ClF [P21/c] (pressurized to 4.5 GPa) was studied in HSE06+BSE, where its binding energy of the lowest Q = 0 exciton equals 1.970 eV.

Within HSE06+BSE, AlNbO4 [I-4m2] (under biaxial strain of +2% in the (001) plane, other dimensions fixed) is found to have a binding energy of the lowest Q = 0 exciton of 0.541 eV, an energy of the first bright exciton of 2.693 eV and a refractive index at λ = 589 nm from the Bethe–Salpeter equation of 2.317.

Within G0W0+BSE, GeO4Ti [Pmc21] is found to have a binding energy of the lowest Q = 0 exciton of 0.898 eV, an energy of the first bright exciton of 4.729 eV and a refractive index at λ = 589 nm from the Bethe–Salpeter equation of 1.994.

CdI2 [R-3m] was studied in G0W0+BSE, where its binding energy of the lowest Q = 0 exciton equals 0.474 eV and its refractive index at λ = 589 nm from the Bethe–Salpeter equation equals 2.442. As measured, CdI2 (phase not stated) has an exciton binding energy of 0.41 eV (single crystal, metastable exciton X2 near 6 eV, above the fundamental edge, reflectivity) and a refractive index of 2.7 (at 600 nm).

La2O7Zr2 [Fd-3m] ((111) biaxial strain, ε = +2.4%) was studied in HSE06+BSE (remark: doubtful), where its binding energy of the lowest Q = 0 exciton equals 0.463 eV and its refractive index at λ = 589 nm from the Bethe–Salpeter equation equals 2.141.

Within G0W0+BSE, BeCN2 [I-4m2] is found to have a binding energy of the lowest Q = 0 exciton of 1.240 eV and a refractive index at λ = 589 nm from the Bethe–Salpeter equation of 1.888.

O6Sb2Te [Ccce] was studied in HSE06+BSE, where its binding energy of the lowest Q = 0 exciton equals 0.324 eV.

Within HSE06+BSE, O12PbSe4Sn [P-1] is found to have a binding energy of the lowest Q = 0 exciton of 1.031 eV, an energy of the first bright exciton of 2.667 eV and a refractive index at λ = 589 nm from the Bethe–Salpeter equation of 2.164.

Within HSE06+BSE, Na2NbO4Tl [I-42m] (under biaxial strain of +2% in the (110) plane, other dimensions fixed) is found to have a binding energy of the lowest Q = 0 exciton of 0.691 eV, an energy of the first bright exciton of 4.002 eV and a refractive index at λ = 589 nm from the Bethe–Salpeter equation of 2.150.

r-BN [R3m] was studied in HSE06+BSE, where its binding energy of the lowest Q = 0 exciton equals 0.833 eV, its energy of the first bright exciton equals 5.175 eV and its refractive index at λ = 589 nm from the Bethe–Salpeter equation equals 2.208. In the lab, BN (cubic (zincblende), F-43m) shows a refractive index of 2.117 (at 589 nm, 300 K). In the lab, BN (hBN, P63/mmc) shows an exciton binding energy of 149 meV (single crystal, optical absorption and cathodoluminescence).

C7F5N [Pc] was studied in G0W0+BSE, where its binding energy of the lowest Q = 0 exciton equals 2.266 eV, its energy of the first bright exciton equals 4.688 eV and its refractive index at λ = 589 nm from the Bethe–Salpeter equation equals 1.618.

Na2MgZnF6 [R3] was studied in G0W0+BSE, where its binding energy of the lowest Q = 0 exciton equals 2.183 eV, its energy of the first bright exciton equals 7.066 eV and its refractive index at λ = 589 nm from the Bethe–Salpeter equation equals 1.389.

CrH6Na3 [C2/m] was studied in HSE06+BSE, where its binding energy of the lowest Q = 0 exciton equals 2.680 eV, its energy of the first bright exciton equals 3.841 eV and its strong-absorption onset (α = 10 μm⁻¹) equals 3.728 eV.

Within G0W0+BSE, BBrClI [P21/m] (under biaxial strain of +1% in the (010) plane, other dimensions fixed) is found to have a binding energy of the lowest Q = 0 exciton of 2.654 eV, an energy of the first bright exciton of 5.129 eV and a refractive index at λ = 589 nm from the Bethe–Salpeter equation of 1.692.

F6HfSr [Fm-3m] was studied in HSE06+BSE, where its binding energy of the lowest Q = 0 exciton equals 3.414 eV, its energy of the first bright exciton equals 6.568 eV and its refractive index at λ = 589 nm from the Bethe–Salpeter equation equals 1.442.

Within HSE06+BSE, AsBN4Si [R3] (same cell size and shape as BSiPN4) is found to have a binding energy of the lowest Q = 0 exciton of 0.916 eV, an energy of the first bright exciton of 5.328 eV and a refractive index at λ = 589 nm from the Bethe–Salpeter equation of 2.030.

F6SnTi [Fm-3m] was studied in HSE06+BSE, where its binding energy of the lowest Q = 0 exciton equals 1.090 eV and its refractive index at λ = 589 nm from the Bethe–Salpeter equation equals 1.836.

Within HSE06+BSE, F2Xe [I4/mmm] (uniaxially strained by -0.75% along [001]) is found to have a binding energy of the lowest Q = 0 exciton of 3.485 eV and an energy of the first bright exciton of 2.775 eV.

Within HSE06+BSE, FH6PSi [R3m] is found to have a binding energy of the lowest Q = 0 exciton of 1.243 eV, an energy of the first bright exciton of 5.245 eV and a refractive index at λ = 589 nm from the Bethe–Salpeter equation of 1.739.

Within G0W0+BSE, Cl [Cmce] (uniaxially strained by +2.25% along [100]) is found to have a binding energy of the lowest Q = 0 exciton of 3.373 eV.

B2LuO6Sc [R-3] (uniaxially strained by +0.5% along [0001]) was studied in HSE06+BSE (remark: doubtful), where its binding energy of the lowest Q = 0 exciton equals 0.993 eV, its energy of the first bright exciton equals 5.586 eV and its refractive index at λ = 589 nm from the Bethe–Salpeter equation equals 1.914.

Within HSE06+BSE, bcc F6S (pressurized to 2 GPa) is found to have a binding energy of the lowest Q = 0 exciton of 4.444 eV, an energy of the first bright exciton of 6.833 eV and a refractive index at λ = 589 nm from the Bethe–Salpeter equation of 1.417.

AlO [Imm2] (same cell size and shape as GaO) was studied in HSE06+BSE, where its binding energy of the lowest Q = 0 exciton equals 1.028 eV, its energy of the first bright exciton equals 2.642 eV and its refractive index at λ = 589 nm from the Bethe–Salpeter equation equals 2.544.

RbAgC2 [P42/mmc] (on the lattice of CsAgC2) was studied in HSE06+BSE, where its binding energy of the lowest Q = 0 exciton equals 1.285 eV, its energy of the first bright exciton equals 2.808 eV, its strong-absorption onset (α = 10 μm⁻¹) equals 2.993 eV, its optical reflectance for 589 nm light equals 11.87 % and its n at 589 nm equals 2.051.

Within G0W0+BSE, BaO4W [I41/amd] is found to have a binding energy of the lowest Q = 0 exciton of 2.013 eV, an energy of the first bright exciton of 5.407 eV and a refractive index at λ = 589 nm from the Bethe–Salpeter equation of 1.765. In the lab, BaO4W (tetragonal, I41/a) shows a refractive index of 1.84 (at 1064 nm).

Mg6TiO8 [Fm-3m] was studied in HSE06+BSE, where its binding energy of the lowest Q = 0 exciton equals 1.858 eV, its energy of the first bright exciton equals 3.873 eV and its refractive index at λ = 589 nm from the Bethe–Salpeter equation equals 1.900.

alpha-cristobalite O2Si ((100) biaxial strain, ε = +2%) was studied in HSE06+BSE, where its binding energy of the lowest Q = 0 exciton equals 1.366 eV and its refractive index at λ = 589 nm from the Bethe–Salpeter equation equals 1.529. Measurements on unstrained O2Si (low-cristobalite, P41212) find a refractive index of 1.484 (at 589 nm, 298 K, synthetic, mean index, white light, immersion). Measurements on unstrained O2Si (α-quartz, P3121) find an exciton binding energy of 0.6 eV (single crystal, approximate, absorption edge minus first exciton peak).

AgBr6Ca2Na [R3] was studied in HSE06+BSE, where its binding energy of the lowest Q = 0 exciton equals 0.870 eV, its energy of the first bright exciton equals 3.740 eV and its refractive index at λ = 589 nm from the Bethe–Salpeter equation equals 1.974.

C2H5N3O3 [Cc] was studied in G0W0+BSE, where its binding energy of the lowest Q = 0 exciton equals 2.767 eV, its energy of the first bright exciton equals 4.964 eV and its refractive index at λ = 589 nm from the Bethe–Salpeter equation equals 1.655.

CaClO2Sb [P21/m] (under biaxial strain of +2% in the (001) plane, other dimensions fixed) was studied in G0W0+BSE, where its binding energy of the lowest Q = 0 exciton equals 0.862 eV, its energy of the first bright exciton equals 5.214 eV and its refractive index at λ = 589 nm from the Bethe–Salpeter equation equals 2.004.

O2S [Aea2] (+1.6% [100] uniaxial strain, lateral dimensions fixed) was studied in HSE06+BSE, where its binding energy of the lowest Q = 0 exciton equals 4.185 eV, its energy of the first bright exciton equals 3.654 eV and its strong-absorption onset (α = 10 μm⁻¹) equals 3.622 eV.

HgMoO4 [C2/c] was studied in HSE06+BSE, where its binding energy of the lowest Q = 0 exciton equals 0.778 eV, its energy of the first bright exciton equals 3.540 eV and its refractive index at λ = 589 nm from the Bethe–Salpeter equation equals 2.310.